First-principles data

Within r2SCAN+rVV10, Rb2Li2HfTe4 (C222, orthorhombic) is found to have an average volume per atom of 35.0 Å3/atom.
Within r2SCAN, BaSr2Ti2O7 (I4/mmm, tetragonal) is found to have an average volume per atom of 13.3 Å3/atom.